At the r²SCAN+rVV10 level, RbInGa2Cl8 in P-3 shows a volume of the unit cell (12 atoms) of 365.3 Å³.
According to r2SCAN, LaPtSb in #216 has a volume of the unit cell (Z = 4) of 319.8 Å³ and a volume per atom of 26.65 Å³.
According to r2SCAN, Hf4Zr2GaSb2 in Amm2 has a volume of the unit cell (18 atoms) of 384.8 Å³.
According to PBEsol, Cu<sub>3</sub>IrSc<sub>4</sub> in #123 has a volume of the unit cell (Z = 1) of 131.5 Å³ and a volume per atom of 16.44 Å³.
According to PBE, beta-AlNi has a volume of the unit cell of 24.21 Å³ and a number of formula units Z of 1.
According to HSEsol, cesium platinide in #194 has a volume of the unit cell of 216.0 Å³, a number of formula units Z of 2 and a volume per atom of 36.00 Å³.
At the r²SCAN+rVV10 level, Ba<sub>5</sub>Cl<sub>2</sub>O<sub>9</sub>Ru<sub>2</sub> in #194 shows a volume of the unit cell of 727.2 Å³ and a number of atoms in the cell of 36.
At the MACE-MPA-0 (machine-learned potential) level, CLi<sub>2</sub>S<sub>3</sub> in #193 shows a volume of the unit cell (Z = 2) of 191.7 Å³ and a volume per atom of 15.97 Å³.